Simulation summary

At the r²SCAN+U shifted to the HSE06 gap level, Rb3Ce(BO3)2 (space group P-3m1) shows an onset of direct absorption at 1 per μm of 4.92 eV, a calculated onset above band gap of 2.10 eV, an onset of direct absorption at 10 per μm of 6.99 eV, a direct absorption at 589 nm of 0.00 per μm and an efficiency of an ideal solar cell 0.5 μm thick by direct absorption of 0.5 %. At the DFT-r2SCAN level, LiNb3O8 (space group P21/c) shows an electrons per atom (filled shells, Nb 4d) of 2.5, a band centre from the valence band top (filled shells, Nb 4d) of -3.41 eV, an electrons per atom (filled shells, O 2p) of 4.8 and a band centre from the valence band top (filled shells, O 2p) of -2.07 eV. According to DFT-HSE06, a (11-20)-oriented surface of Cs2AgAuTe2 (space group P-6m2) (4.7 Å film) has a calculated smallest direct gap of 2.554 eV. At the r²SCAN+U level, CuNiAuO4 (space group Imma) (at 300 K) shows a median free path (heat carriers) of 58 nm, a median speed (heat carriers) of 2.5 km/s and a median lifetime (heat carriers) of 19 ps.